First-principles data

We ran DFT-HSE06 on BeSiN2 (beryllium silicon nitride) (Pmc2_1, no. 26) and found that its cell volume is 66.00 Å³ and its number of formula units Z is 2.
We ran PET-OMat-S (machine-learned potential) on CoCuMo (P4/nmm, no. 129) and found that its unit-cell volume is 77.11 Å³, its number of atoms in the cell is 6 and its volume per atom is 12.85 Å³.